First-principles data

Crystal  Symmetry  Method  Result
CrGeO4  Cmmm  r2SCAN+U  unit-cell volume (12 atoms) 113.8 Å³; volume per atom 9.480 Å³
Nb2Cr3  #139  SevenNet-0 (machine-learned potential)  unit-cell volume 142.2 Å³; number of formula units Z 2
Ce2BiH3  #12  r2SCAN  unit-cell volume (24 atoms) 442.8 Å³; volume per atom 18.45 Å³
Zr8Ni  #139  r2SCAN  unit-cell volume (Z = 2) 385.3 Å³
MgZn4O5  #160  SevenNet-l3i5+D3(BJ) (machine-learned potential)  unit-cell volume (hexagonal axes) 362.7 Å³; number of formula units Z 3
Tl3AsPo3  #160  r2SCAN+rVV10  unit-cell volume (hexagonal axes) 732.3 Å³; number of formula units Z 3
NiAl  #187  PBE  unit-cell volume (2 atoms) 25.15 Å³
Hf2TaNbN4  Pmm2  MACE-MPA-0 (machine-learned potential)  unit-cell volume 89.34 Å³; number of atoms in the cell 8